Ag2ZnPtO4 [P-31m, No. 162] was studied in r²SCAN, harmonic, at constant volume, where its r2SCAN harmonic phonon heat capacity at 298 K equals 159.2 J/(mol K).

MgHf2N3 [P-3m1] (at: M) was studied in r²SCAN, harmonic, at constant volume, where its r2SCAN harmonic phonon heat capacity at 298 K equals 115.8 J/(mol K).

PtIrTe3 [R-3m, No. 166] was studied in r²SCAN+rVV10, harmonic, at constant volume, where its r2SCAN harmonic phonon heat capacity at 298 K equals 120.5 J/(mol K).

Al2BiSb [P-4m2, No. 115] was studied in r²SCAN+rVV10, harmonic, at constant volume, where its r2SCAN harmonic phonon heat capacity at 298 K equals 91.6 J/(mol K).

Within r²SCAN, harmonic, at constant volume, Ta3W2B12 [Immm] is found to have a r2SCAN harmonic phonon heat capacity at 298 K of 264 J/(mol K).

K2CdSnO4 [C2, No. 5] was studied in r²SCAN, harmonic, at constant volume, where its r2SCAN harmonic phonon heat capacity at 298 K equals 168.8 J/(mol K).

Mg6NiO8 [Fm-3m, No. 225] was studied in r²SCAN, harmonic, at constant volume, where its r2SCAN harmonic phonon heat capacity at 298 K equals 267 J/(mol K).

Within r²SCAN, harmonic, at constant volume, MgBe3O4 [Pmn21, No. 31] is found to have a r2SCAN harmonic phonon heat capacity at 298 K of 114.4 J/(mol K).

Rh4ZnSi2 [P4/mmm] was studied in r²SCAN, harmonic, at constant volume, where its r2SCAN harmonic phonon heat capacity at 298 K equals 157.5 J/(mol K).

BaMg2Si2O7 [C2/c, No. 15] was studied in r²SCAN, harmonic, at constant volume, where its r2SCAN harmonic phonon heat capacity at 298 K equals 204 J/(mol K).

BiHg8Cd7O16 [C2/m, No. 12] was studied in r²SCAN, harmonic, at constant volume, where its r2SCAN harmonic phonon heat capacity at 298 K equals 691 J/(mol K).

Ti2Fe2Ir2ZnSi [P4mm, No. 99] was studied in r²SCAN, harmonic, at constant volume, where its r2SCAN harmonic phonon heat capacity at 298 K equals 178.4 J/(mol K).